Within r²SCAN, Ga2ZnRh4Ni (space group P4/mmm) is found to have a principal EFG component Vzz at the Ni site of 1.57 ×10²¹ V/m², an EFG asymmetry parameter η at the Ni site of 0.00, a magnitude of the Ni quadrupole coupling constant of 6.15 MHz, a maximum nickel nuclear quadrupole resonance (NQR) frequency of 3.07 MHz, a principal EFG component Vzz at the Rh site of 1.46 ×10²¹ V/m² and an EFG asymmetry parameter η at the Rh site of 0.49. Hf3FeCo8 (space group R3m) was studied in r²SCAN, where its principal EFG component Vzz at the Fe site equals -1.56 ×10²¹ V/m² and its EFG asymmetry parameter η at the Fe site equals 0.00. YbRb2P2O7 (space group C2/c) was studied in r²SCAN, where its principal EFG component Vzz at the Rb site equals -3.82 ×10²¹ V/m², its EFG asymmetry parameter η at the Rb site equals 0.43, its magnitude of the Rb quadrupole coupling constant equals 12.3 MHz, its maximum rubidium nuclear quadrupole resonance (NQR) frequency equals 6.35 MHz, its principal EFG component Vzz at the P site equals 6.56 ×10²¹ V/m² and its EFG asymmetry parameter η at the P site equals 0.08. Mn8La7BaO24 (space group Pm-3m) was studied in r²SCAN+U, where its principal EFG component Vzz at the Ba site equals 0.00 ×10²¹ V/m², its principal EFG component Vzz at the Mn site equals 0.42 ×10²¹ V/m², its EFG asymmetry parameter η at the Mn site equals 0.00, its magnitude of the Mn quadrupole coupling constant equals 3.37 MHz and its maximum manganese nuclear quadrupole resonance (NQR) frequency equals 1.01 MHz. Within r²SCAN, PdCo2Hf2 (space group P4/mbm) is found to have a principal EFG component Vzz at the Hf site of 13.7 ×10²¹ V/m², an EFG asymmetry parameter η at the Hf site of 0.02, a magnitude of the Hf quadrupole coupling constant of 1116 MHz, a maximum hafnium nuclear quadrupole resonance (NQR) frequency of 239 MHz, a principal EFG component Vzz at the Co site of 3.71 ×10²¹ V/m² and an EFG asymmetry parameter η at the Co site of 0.52. Rb2Hg2Te2Se (space group C2/m) was studied in r²SCAN+rVV10, where its principal EFG component Vzz at the Se site equals 42.8 ×10²¹ V/m² and its EFG asymmetry parameter η at the Se site equals 0.09. Ru5VTa4 (space group P4/mmm) was studied in r²SCAN, where its principal EFG component Vzz at the V site equals 0.94 ×10²¹ V/m², its EFG asymmetry parameter η at the V site equals 0.00, its magnitude of the V quadrupole coupling constant equals 1.19 MHz and its maximum vanadium nuclear quadrupole resonance (NQR) frequency equals 0.254 MHz. Within r²SCAN+rVV10, RuY6Te5 (space group C2/m) is found to have a principal EFG component Vzz at the Ru site of -8.41 ×10²¹ V/m², an EFG asymmetry parameter η at the Ru site of 0.30, a magnitude of the Ru quadrupole coupling constant of 93.5 MHz and a maximum ruthenium nuclear quadrupole resonance (NQR) frequency of 27.6 MHz. Within r²SCAN, Cu2Mg2La (space group C2/m) is found to have a principal EFG component Vzz at the La site of 6.97 ×10²¹ V/m², an EFG asymmetry parameter η at the La site of 0.03, a magnitude of the La quadrupole coupling constant of 34.7 MHz, a maximum lanthanum nuclear quadrupole resonance (NQR) frequency of 7.44 MHz, a principal EFG component Vzz at the Mg site of -1.42 ×10²¹ V/m² and an EFG asymmetry parameter η at the Mg site of 0.07. Within r²SCAN, RuLa5Si2 (space group Pbam) is found to have a principal EFG component Vzz at the Ru site of 13.1 ×10²¹ V/m², an EFG asymmetry parameter η at the Ru site of 0.71, a magnitude of the Ru quadrupole coupling constant of 146 MHz, a maximum ruthenium nuclear quadrupole resonance (NQR) frequency of 40.5 MHz, a principal EFG component Vzz at the Si site of 1.19 ×10²¹ V/m² and an EFG asymmetry parameter η at the Si site of 0.04. Within r²SCAN, LuNa3Si2O7 (space group P63/m) is found to have a principal EFG component Vzz at the Si site of 2.68 ×10²¹ V/m² and an EFG asymmetry parameter η at the Si site of 0.31. Within r²SCAN+rVV10, ScLi2RbSb2 (space group P-3m1) is found to have a principal EFG component Vzz at the Sb site of 0.97 ×10²¹ V/m², an EFG asymmetry parameter η at the Sb site of 0.00, a magnitude of the Sb quadrupole coupling constant of 12.7 MHz and a maximum antimony nuclear quadrupole resonance (NQR) frequency of 3.82 MHz. TiNi9Ga2 (space group P4/mmm) was studied in r²SCAN, where its principal EFG component Vzz at the Ti site equals 0.46 ×10²¹ V/m², its EFG asymmetry parameter η at the Ti site equals 0.00, its magnitude of the Ti quadrupole coupling constant equals 2.76 MHz, its maximum titanium nuclear quadrupole resonance (NQR) frequency equals 0.592 MHz, its principal EFG component Vzz at the Ga site equals 0.08 ×10²¹ V/m² and its EFG asymmetry parameter η at the Ga site equals 0.00. Within r²SCAN+rVV10, As2Cl4F6 (space group P4/n) is found to have a principal EFG component Vzz at the Cl site of 37.1 ×10²¹ V/m², an EFG asymmetry parameter η at the Cl site of 0.03, a magnitude of the Cl quadrupole coupling constant of 73.3 MHz and a maximum chlorine nuclear quadrupole resonance (NQR) frequency of 36.7 MHz. Within r²SCAN+rVV10, AcInSe3 (space group C2/m) is found to have a principal EFG component Vzz at the In site of 10.1 ×10²¹ V/m², an EFG asymmetry parameter η at the In site of 0.90, a magnitude of the In quadrupole coupling constant of 188 MHz, a maximum indium nuclear quadrupole resonance (NQR) frequency of 29.1 MHz, a principal EFG component Vzz at the Ac site of 16.0 ×10²¹ V/m² and an EFG asymmetry parameter η at the Ac site of 0.58. Within r²SCAN+rVV10, NaZn2(SO3)2(OH)·H2O (space group P-1) is found to have a principal EFG component Vzz at the Na site of -1.23 ×10²¹ V/m², an EFG asymmetry parameter η at the Na site of 0.27, a magnitude of the Na quadrupole coupling constant of 3.09 MHz and a maximum sodium nuclear quadrupole resonance (NQR) frequency of 1.56 MHz. Within r²SCAN, Co3Cs2S4 (space group P63/mmc) is found to have a principal EFG component Vzz at the Cs site of 1.91 ×10²¹ V/m², an EFG asymmetry parameter η at the Cs site of 0.00, a magnitude of the Cs quadrupole coupling constant of 0.159 MHz, a maximum cesium nuclear quadrupole resonance (NQR) frequency of 0.034 MHz, a principal EFG component Vzz at the Co site of 7.51 ×10²¹ V/m² and an EFG asymmetry parameter η at the Co site of 0.46. Sn2Ga (space group C2/m) was studied in r²SCAN, where its principal EFG component Vzz at the Ga site equals 4.75 ×10²¹ V/m², its EFG asymmetry parameter η at the Ga site equals 0.24, its magnitude of the Ga quadrupole coupling constant equals 19.6 MHz, its maximum gallium nuclear quadrupole resonance (NQR) frequency equals 9.91 MHz, its principal EFG component Vzz at the Sn site equals 5.55 ×10²¹ V/m² and its EFG asymmetry parameter η at the Sn site equals 0.54. In5Ni2Zr (space group I4/mmm) was studied in r²SCAN, where its principal EFG component Vzz at the Zr site equals -0.39 ×10²¹ V/m², its EFG asymmetry parameter η at the Zr site equals 0.00, its magnitude of the Zr quadrupole coupling constant equals 1.67 MHz, its maximum zirconium nuclear quadrupole resonance (NQR) frequency equals 0.502 MHz, its principal EFG component Vzz at the Ni site equals -0.07 ×10²¹ V/m² and its EFG asymmetry parameter η at the Ni site equals 0.00. Within r²SCAN+U, Zn2MnSbO6 (space group P1) is found to have a principal EFG component Vzz at the Mn site of -2.56 ×10²¹ V/m², an EFG asymmetry parameter η at the Mn site of 0.26, a magnitude of the Mn quadrupole coupling constant of 20.4 MHz, a maximum manganese nuclear quadrupole resonance (NQR) frequency of 6.04 MHz, a principal EFG component Vzz at the Sb site of -8.86 ×10²¹ V/m² and an EFG asymmetry parameter η at the Sb site of 0.11. Within r²SCAN, UNa2TeO7 (space group Ama2) is found to have a principal EFG component Vzz at the U site of 70.5 ×10²¹ V/m², an EFG asymmetry parameter η at the U site of 0.30, a principal EFG component Vzz at the Te site of 23.4 ×10²¹ V/m² and an EFG asymmetry parameter η at the Te site of 0.06. HgLi2GeSe4 (space group I-42m) was studied in r²SCAN+rVV10, where its principal EFG component Vzz at the Li site equals -0.038 ×10²¹ V/m², its EFG asymmetry parameter η at the Li site equals 0.00, its magnitude of the Li quadrupole coupling constant equals 0.037 MHz, its maximum lithium nuclear quadrupole resonance (NQR) frequency equals 0.018 MHz, its principal EFG component Vzz at the Ge site equals -1.16 ×10²¹ V/m² and its EFG asymmetry parameter η at the Ge site equals 0.00. Within r²SCAN, Zn4Ag2Pd2Ba3 (space group P-3m1) is found to have a principal EFG component Vzz at the Pd site of 5.74 ×10²¹ V/m², an EFG asymmetry parameter η at the Pd site of 0.00, a magnitude of the Pd quadrupole coupling constant of 91.6 MHz, a maximum palladium nuclear quadrupole resonance (NQR) frequency of 27.5 MHz, a principal EFG component Vzz at the Ag site of 4.77 ×10²¹ V/m² and an EFG asymmetry parameter η at the Ag site of 0.00. Within r²SCAN+rVV10, C10H8Br2CdCl2N2 (space group P21/c) is found to have a principal EFG component Vzz at the Br site of -14.0 ×10²¹ V/m², an EFG asymmetry parameter η at the Br site of 0.10, a magnitude of the Br quadrupole coupling constant of 105 MHz, a maximum bromine nuclear quadrupole resonance (NQR) frequency of 52.4 MHz, a principal EFG component Vzz at the Cl site of 35.8 ×10²¹ V/m² and an EFG asymmetry parameter η at the Cl site of 0.10. Within r²SCAN+U, TaCrO5 (space group Pnma) is found to have a principal EFG component Vzz at the Cr site of -5.47 ×10²¹ V/m², an EFG asymmetry parameter η at the Cr site of 0.03, a magnitude of the Cr quadrupole coupling constant of 19.9 MHz, a maximum chromium nuclear quadrupole resonance (NQR) frequency of 9.93 MHz, a principal EFG component Vzz at the Ta site of -4.24 ×10²¹ V/m² and an EFG asymmetry parameter η at the Ta site of 0.74. Within r²SCAN, swedenborgite (Be4NaSbO7) is found to have a principal EFG component Vzz at the Na site of 0.009 ×10²¹ V/m², an EFG asymmetry parameter η at the Na site of 0.00, a magnitude of the Na quadrupole coupling constant of 0.023 MHz, a maximum sodium nuclear quadrupole resonance (NQR) frequency of 0.011 MHz, a principal EFG component Vzz at the Sb site of -0.29 ×10²¹ V/m² and an EFG asymmetry parameter η at the Sb site of 0.00. C26H26S2 (space group P-1) was studied in r²SCAN+rVV10, where its principal EFG component Vzz at the S site equals -18.5 ×10²¹ V/m², its EFG asymmetry parameter η at the S site equals 0.99, its magnitude of the S quadrupole coupling constant equals 31.1 MHz and its maximum sulfur nuclear quadrupole resonance (NQR) frequency equals 17.9 MHz. Fr4O5Te (space group I4) was studied in r²SCAN+rVV10, where its principal EFG component Vzz at the Fr site equals -28.8 ×10²¹ V/m², its EFG asymmetry parameter η at the Fr site equals 0.91, its principal EFG component Vzz at the Te site equals 5.12 ×10²¹ V/m² and its EFG asymmetry parameter η at the Te site equals 0.00. Within r²SCAN, WFeLa3O6S3 (space group P63/m) is found to have a principal EFG component Vzz at the La site of -4.21 ×10²¹ V/m², an EFG asymmetry parameter η at the La site of 0.42, a magnitude of the La quadrupole coupling constant of 21.0 MHz, a maximum lanthanum nuclear quadrupole resonance (NQR) frequency of 4.42 MHz, a principal EFG component Vzz at the Fe site of -0.186 ×10²¹ V/m² and an EFG asymmetry parameter η at the Fe site of 0.00. Within r²SCAN, ScFeSi (space group Pnma) is found to have a principal EFG component Vzz at the Sc site of -0.74 ×10²¹ V/m², an EFG asymmetry parameter η at the Sc site of 0.68, a magnitude of the Sc quadrupole coupling constant of 3.94 MHz, a maximum scandium nuclear quadrupole resonance (NQR) frequency of 0.803 MHz, a principal EFG component Vzz at the Fe site of 2.58 ×10²¹ V/m² and an EFG asymmetry parameter η at the Fe site of 0.53. Within r²SCAN+rVV10, Rb3NbBr8 (space group P63mc) is found to have a principal EFG component Vzz at the Rb site of -4.86 ×10²¹ V/m², an EFG asymmetry parameter η at the Rb site of 0.07, a magnitude of the Rb quadrupole coupling constant of 15.7 MHz, a maximum rubidium nuclear quadrupole resonance (NQR) frequency of 7.84 MHz, a principal EFG component Vzz at the Nb site of -1.34 ×10²¹ V/m² and an EFG asymmetry parameter η at the Nb site of 0.00. CoMgAs2O7 (space group P21/c) was studied in r²SCAN+U, where its principal EFG component Vzz at the Mg site equals -0.85 ×10²¹ V/m², its EFG asymmetry parameter η at the Mg site equals 0.60, its magnitude of the Mg quadrupole coupling constant equals 4.08 MHz, its maximum magnesium nuclear quadrupole resonance (NQR) frequency equals 1.16 MHz, its principal EFG component Vzz at the Co site equals -8.41 ×10²¹ V/m² and its EFG asymmetry parameter η at the Co site equals 0.68.